orthorhombic CrF$_3$ORb in Pbam, orthorhombic
functional: PBE+U
unit cell volume: 403.9 Å³
number of formula units Z: 4
volume per atom: 16.83 Å³

orthorhombic Cu$_4$Ni$_7$PdSn$_4$ in Pmmm, orthorhombic
functional: r2SCAN+rVV10
unit cell volume (16 atoms): 210.1 Å³

Al4PAs2Sb in R3m
functional: r2SCAN
cell volume V (hexagonal axes): 571.1 Å³
number of atoms in the cell: 24

orthorhombic Ca$_2$RhSr in Pnma, orthorhombic
functional: r2SCAN
unit cell volume: 505.1 Å³
number of atoms in the cell: 16

rhombohedral HISZr in R3m, rhombohedral
functional: r2SCAN+rVV10
volume of the unit cell (hexagonal axes): 237.0 Å³
number of atoms in the cell: 12

rhombohedral C$_3$Hf$_4$N in R-3m, rhombohedral
functional: PBEsol
cell volume V (hexagonal axes): 289.2 Å³
number of atoms in the cell: 24
volume per atom: 12.05 Å³

cubic Bi$_4$Gd$_3$Ni$_3$ in I-43d, cubic
functional: PBE
unit cell volume: 934.4 Å³
number of formula units Z: 4

CaF2 in Fm-3m
functional: PBE
unit cell volume (Z = 4): 167.7 Å³
volume per atom: 13.97 Å³

triclinic BaSe$_6$Sn$_2$Zn in P1, triclinic
functional: r2SCAN+rVV10
cell volume (10 atoms): 286.6 Å³

Ta2NbIr in Ama2
functional: r2SCAN
volume of the conventional unit cell: 272.1 Å³
number of atoms in the cell: 16

trigonal FeI$_6$Np in P-31m, trigonal
functional: r2SCAN+U+rVV10
volume of the conventional unit cell: 317.2 Å³
number of atoms in the cell: 8

LaCu4In in Cmmm
functional: r2SCAN+SOC
cell volume: 208.7 Å³
number of formula units Z: 2